Simulation summary

Q: What does r²SCAN give for Li3InSc8Ni4 in I4/mmm?
A: The cell volume V is 606.0 Å³, the number of formula units Z is 2 and the volume per atom is 18.94 Å³.

Task: estimate the GGA-PBEsol result for SnGeO$_{4}$ in Pmmm, No. 47.
Answer: cell volume V 130.5 Å³ and number of atoms in the cell 12

Q: What does r²SCAN give for Na$_{3}$Mn$_{2}$InS$_{6}$ in P$\bar{1}$, No. 2?
A: The unit-cell volume is 234.7 Å³ and the number of atoms in the cell is 12.

Task: estimate the rVV10 result for Hf$_{2}$Se$_{4}$IBr$_{3}$ in P1, No. 1.
Answer: conventional cell volume 289.7 Å³, number of formula units Z 1 and volume per atom 28.97 Å³

Q: What does r2SCAN50 give for Mg2STe in Pmc21?
A: The volume of the unit cell is 216.3 Å³ and the number of formula units Z is 2.

Q: What does PET-OMat-S (machine-learned potential) give for Mg$_{4}$CdSe$_{2}$Te$_{3}$ in R3m, No. 160?
A: The unit cell volume (hexagonal axes) is 957.8 Å³, the number of formula units Z is 3 and the volume per atom is 31.93 Å³.

Task: estimate the r²SCAN result for In$_{7}$Te in Fm$\bar{3}$m, No. 225.
Answer: unit cell volume (32 atoms) 895.7 Å³ and volume per atom 27.99 Å³

Q: What does r²SCAN give for TiVCu$_{2}$Sn$_{2}$ in P6$_{3}$/mmc, No. 194?
A: The unit cell volume is 197.5 Å³ and the number of atoms in the cell is 12.

Task: estimate the r2SCAN+rVV10 result for CaCuGe$_{2}$O$_{6}$ in C2/c, No. 15.
Answer: volume of the conventional unit cell 470.4 Å³ and number of atoms in the cell 40

Q: What does DFT-LDA give for CdSbS$_{2}$Br in C2/m, No. 12?
A: The conventional cell volume is 462.1 Å³, the number of formula units Z is 4 and the volume per atom is 23.10 Å³.

Q: What does r2SCAN+rVV10 give for Ti$_{6}$O in P$\bar{3}$1m, No. 162?
A: The cell volume V (7 atoms) is 105.8 Å³.

Q: What does BEEF-vdW give for 3R-MoS2 in R3m?
A: The unit cell volume (hexagonal axes, 9 atoms) is 175.2 Å³ and the volume per atom is 19.47 Å³.